{"compound": "SrYO(BO3)", "space_group": "#62", "system": "holes", "method": "HSE06 + SOC", "(PF/τ)_max (300 K) [×10¹⁰ W/(m K² s)]": 10, "(PF/τ)_max (600 K) [×10¹⁰ W/(m K² s)]": 15}
{"compound": "Ba2Fe2Ti4O13", "space_group": "#12", "method": "r2SCAN+U and HSE06", "position of the strongest infrared absorption band [cm^-1]": 604, "integrated molar absorption coefficient of the strongest IR band [km/mol]": 3510, "total integrated IR intensity [km/mol]": 31205, "wavenumber of the highest-lying longitudinal polar phonon [cm^-1]": 886}
{"compound": "wurtzite cadmium sulfide", "space_group": "#186", "system": "lattice parameters and atomic positions from r2SCAN+rVV10", "method": "r2SCAN with spin-orbit coupling, by independent particles and with the shift to HSE06's gap, where absorption reaches 1 per μm", "theoretical optical gap E_opt [eV]": 2.25, "measured": "band gap 2.42 eV (bulk)"}
{"compound": "YAlGe2", "space_group": "#139", "method": "r²SCAN", "remark": "metallic, and in good metals electrons carry most of the heat", "K/G": 1.48, "compressional wave velocity [km/s]": 4.88, "transverse sound velocity [km/s]": 2.91, "average sound velocity [km/s]": 3.22, "θD [K]": 352, "κ_min [W/mK]": 0.80}
{"compound": "IrAl5", "space_group": "I4/mcm", "system": "193Ir Mössbauer spectrum", "method": "r²SCAN", "Ir isomer shift relative to Ir metal [mm/s]": 0.49}
{"compound": "ErCrO4", "space_group": "#98", "method": "r2SCAN+U", "spin splitting between the valence band edges [eV]": 2.08, "absolute difference between majority- and minority-spin CBM energies [eV]": 0.66}
{"compound": "LaZn10Al", "space_group": "#141", "method": "r²SCAN", "volume per atom [Å3/atom]": 16}
{"compound": "Be7Ni8Cr14Sn2O40", "space_group": "#1", "method": "r²SCAN", "largest atomic magnetic moment [μB]": 2.48, "volume magnetization μ0M [T]": 0.03, "E(lowest non-FM order) − E(FM) [meV per magnetic atom]": -37.6}
{"compound": "Ba2Pt4In3Bi", "space_group": "#115", "method": "r²SCAN", "electronic density of states at the Fermi level N(EF) [per eV per atom]": 0.36}
{"compound": "Y3Co7Si2", "space_group": "#166", "method": "r²SCAN", "volume per atom [Å3/atom]": 15}
{"compound": "HgZn5", "space_group": "P-62m", "method": "r²SCAN", "theoretical density [g/cm^3]": 9.201, "⟨dNN⟩ [angstrom]": 2.695, "lattice constant a [angstrom]": 5.085, "lattice parameter c [angstrom]": 4.251, "mean Hg-site bond distance (CN = 12) [angstrom]": 2.889}
{"compound": "α-quartz silica", "space_group": "#154", "system": "electrons", "method": "r2SCAN + SOC", "Seebeck coefficient at 300 K and a carrier concentration of 1e+18 cm⁻³ [μV K⁻¹]": -404, "Seebeck coefficient at 300 K and a carrier concentration of 1e+19 cm⁻³ [μV K⁻¹]": -213, "Seebeck coefficient at 300 K and a carrier concentration of 1e+20 cm⁻³ [μV K⁻¹]": -68}
{"compound": "Y6MgRh2", "space_group": "#71", "method": "r²SCAN", "modulus of rigidity (G) [GPa]": 26, "E-modulus [GPa]": 67}
{"compound": "NiCuAl2", "space_group": "#225", "method": "PET-OMat-S (machine-learned potential)", "E_form [eV atom⁻¹]": -0.4}
{"compound": "La4PtZn3", "space_group": "#123", "method": "r²SCAN", "modulus of rigidity (G) [GPa]": 21.0, "E-modulus [GPa]": 56.1, "Poisson's ratio (μ)": 0.34, "theoretical density [g/cm^3]": 7.57, "bulk modulus (K) [GPa]": 57.0, "A^U": 0.20}
{"compound": "kesterite Ag2ZnSiSe4", "method": "r²SCAN", "minimum Si–Se interatomic distance [angstrom]": 2.29, "minimum Zn–Se interatomic distance [angstrom]": 2.45, "minimum Ag–Se interatomic distance [angstrom]": 2.64}
{"compound": "Mg3Rh2Ag", "space_group": "Cmmm", "method": "r²SCAN", "C_abs/V of a small sphere in water (400–700 nm) [μm²/μm³]": 23, "C_abs/V of a small sphere in water (700–1350 nm) [μm²/μm³]": 4.6}
{"compound": "palladium(II) fluoride", "space_group": "#205", "method": "r²SCAN", "average spin moment per Pd atom including induced moments [μB]": 2}
{"compound": "BaSe2", "space_group": "C2/c", "method": "r2SCAN+rVV10", "first moment of the normalized barium partial phonon density of states [cm^-1]": 86, "first moment of the normalized selenium partial phonon density of states [cm^-1]": 118}
{"compound": "Ba0.5Sr0.5TiO3/LaScO3 interface on Ba0.5Sr0.5TiO3(001)", "method": "a dielectric-dependent hybrid + SOC", "valence band offset (Ba0.5Sr0.5TiO3 relative to LaScO3) [eV]": 0.218, "theoretical bandgap of Ba0.5Sr0.5TiO3 [eV]": 3.286, "theoretical bandgap of LaScO3 [eV]": 6.211}
{"compound": "LaPtSi2", "space_group": "Cmcm", "method": "r²SCAN", "remark": "metallic, and in good metals electrons carry most of the heat", "carrier thermal conductivity at 300 K according to the Wiedemann–Franz law [W/mK]": 38, "K/G": 1.92, "compressional wave velocity [km/s]": 5.06, "transverse sound velocity [km/s]": 2.81, "average sound velocity [km/s]": 3.13, "θD [K]": 345, "κ_min [W/mK]": 0.81}
{"compound": "BiMg30VO32", "space_group": "P4/mmm", "method": "r2SCAN+U", "E_hull [meV per atom]": 117, "theoretical density [g/cm^3]": 4.01, "formation energy per atom including spin-orbit coupling [eV atom⁻¹]": -2.860}
{"compound": "Ca2NiPt4Sb3", "space_group": "#115", "method": "r²SCAN", "minimum Pt–Sb interatomic distance [angstrom]": 2.56, "minimum Ni–Pt interatomic distance [angstrom]": 2.58, "minimum Ca–Sb interatomic distance [angstrom]": 3.41}
{"compound": "LuMgAu2", "space_group": "Fm-3m", "method": "r²SCAN", "unscreened free-carrier plasma energy ħω_p [eV]": 7.29, "lowest-energy plasmon [eV]": 12.11, "localized surface plasmon resonance quality factor −ε1/ε2 at 633 nm": 2.8, "solar energy absorption of an opaque layer [%]": 20, "T_lum (film thickness 10 nm) [%]": 54, "avg. Im ε_inter for λ from 800 to 2500 nm": 26}